Calculated properties

Task: estimate the AMSET (on r²SCAN's bands) result for orthorhombic CdSiAsP (I212121, No. 24) (light: 638, lifetime: 1, gap: HSE06, bands: semilocal).
Answer: mobility of electrons in the cell 305.9 cm²/(V s) and mobility of holes in the cell 243.1 cm²/(V s)

Q: What does AMSET (on r²SCAN's bands) give for tetragonal Zn2SnSe4 (I-42m, No. 121) (light: 520, lifetime: 1, gap: HSE06, bands: semilocal)?
A: The mobility of electrons in the cell is 244.8 cm²/(V s) and the mobility of holes in the cell is 26.8 cm²/(V s).

Task: estimate the AMSET (on r²SCAN's bands) result for rhombohedral CdAlSbSe (R3m, No. 160).
Answer: mobility of electrons in the cell 582.6 cm²/(V s) and mobility of holes in the cell 179.9 cm²/(V s)